According to AMSET without the carriers' screening of phonons (r2SCAN's bands fitted to HSE06's, with spin-orbit coupling), Hf2ZrN4 (C2/m) (temperature: 600, bands: hse06, carriers: electrons, doping: 19) has a Seebeck coefficient calculated with AMSET at 600 K and an electron concentration of 10¹⁹ cm⁻³ of -343 μV K⁻¹, a (S²σ)_max (n-type, T = 600 K, AMSET) of 6.6 μW/(cm K²), a maximum n-type power factor along the best axis at 600 K (AMSET) of 13.6 μW/(cm K²), an n-type power factor anisotropy at 600 K (AMSET, best-axis peak over worst-axis value at the same doping) of 7.6 and a zT_max (n-type, 600 K, assumed κ_lat) of 0.33.